Simulation summary

cubic double perovskite barium magnesium tungstate
functional: r2SCAN
unit cell volume: 534.3 Å³
number of formula units Z: 4

Zr$_{3}$Al (P6$_{3}$/mmc)
functional: PBEsol
unit cell volume (8 atoms): 162.8 Å³

Co3Pt (Pm-3m)
functional: optB86b-vdW
volume of the conventional unit cell: 47.76 Å³
number of atoms in the cell: 4

boron phosphide (P6$_{3}$/mmc)
functional: GFN1-xTB (tight binding)
conventional cell volume: 62.94 Å³
number of atoms in the cell: 4

TaNbAs$_{2}$ (Imm2)
functional: HSE06
unit cell volume: 137.1 Å³
number of formula units Z: 2
volume per atom: 17.14 Å³

MgNb$_{2}$N$_{3}$ (P6$_{3}$/mcm)
functional: PBEsol
conventional cell volume (24 atoms): 243.6 Å³

EuPdSi (P2$_{1}$3)
functional: r2SCAN
cell volume V (Z = 4): 265.2 Å³

MgCdO2 (Fd-3m)
functional: r2SCAN
unit cell volume (64 atoms): 716.2 Å³
volume per atom: 11.19 Å³